Ca2Sn4BiSb3 (Pm), at 4 GPa
functional: DFT (r2SCAN)
remark: doubtful
DOS within ~0.2 eV of E_F: 0.337 states/eV per atom

SrZn(OH)4·H2O (P-1), p-type carriers
functional: HSE06 with spin–orbit coupling
remark: The holes are so heavy that they may hop rather than move in bands, which the calculation assumes
S at carrier concentration 1e+18 cm⁻³ and T = 900 K: 856 uV/K
S at carrier concentration 1e+19 cm⁻³ and T = 900 K: 657 uV/K
S at carrier concentration 1e+20 cm⁻³ and T = 900 K: 459 uV/K
S at carrier concentration 1e+21 cm⁻³ and T = 900 K: 260 uV/K